Simulation summary

r2SCAN+rVV10 with HSE06 band edges run on MoO3(100) (Pnma)/CaP(10-10) (P-62m) interface finished: ΔE_v (MoO3 relative to CaP) = -2.69 eV, ΔE_c (MoO3 relative to CaP) = -0.509 eV
r2SCAN+rVV10 with HSE06 band edges run on P63mc AlN(10-10) on Ia-3 AgSbF6(100) finished: ΔE_v (AlN relative to AgSbF6) = 2.04 eV, ΔE_c (AlN relative to AgSbF6) = 4.34 eV
r2SCAN+rVV10 with HSE06 band edges run on BaCl2(100) (Pnma)/CdSe(110) (F-43m) interface finished: ΔE_v (BaCl2 relative to CdSe) = -2.48 eV, ΔE_c (BaCl2 relative to CdSe) = 2.38 eV
r2SCAN+rVV10 with HSE06 band edges run on AlInP2(112) (P-4m2) [zincblende (110)]/AlGaAs2(100) (P-4m2) [zincblende (110)] interface, coincidence cell 3 (remark: not checked against measurements) finished: ΔE_v (AlInP2 relative to AlGaAs2) = -0.44 eV, ΔE_c (AlInP2 relative to AlGaAs2) = 0.00 eV
r2SCAN+rVV10 with HSE06 band edges run on SnO(001) (P4/nmm)/CuAlTe2(001) (I-42d) interface finished: ΔE_v (SnO relative to CuAlTe2) = 1.05 eV, ΔE_c (SnO relative to CuAlTe2) = -0.82 eV
r2SCAN+rVV10 run on InAs(110) (F-43m)/AlInAs2(100) (P-4m2) [zincblende (110)] interface (remark: not checked against measurements) finished: ΔE_v (InAs relative to AlInAs2) = 0.15 eV, ΔE_c (InAs relative to AlInAs2) = -0.95 eV